First-principles data

CuMg2GaS4 [I-4] by DFT (r2SCAN) -> bulk modulus 71 GPa
Bi$_2$Te$_2$S/GaS vdW heterojunction by r²SCAN+rVV10 with HSE06 band edges (remark: this method failed a lab check: barrier for holes) -> hole barrier from the lower sheet into the upper -1.17 eV
PrZr₂F₁₁ [Ibam] by DFT (r2SCAN) -> field gradient Vzz (Zr) -6.41 ×10²¹ V/m², field gradient's asymmetry (Zr) 0.23, quadrupole coupling size (Zr) 27.3 MHz, highest NQR line (Zr) 8.09 MHz
Ti$_2$CeSrO$_6$ [#121] by r²SCAN+U -> states at the Fermi level 0.22 per eV per atom
2H-VS$_2$ by r²SCAN+D3(BJ) -> net magnetic moment 0.32 μB/atom
AuAgTi$_6$ [#210], 2:2 superlattice by PET-OMAD-S (machine-learned potential) -> volume 16.1 Å³/atom
ZrNa$_2$TeS$_2$ [#12] by DFT (r2SCAN) -> formation energy -1.49 eV/atom
PaPmSe$_4$ [#12] by r²SCAN+rVV10 (remark: 4f levels left out) -> computed band gap 1.16 eV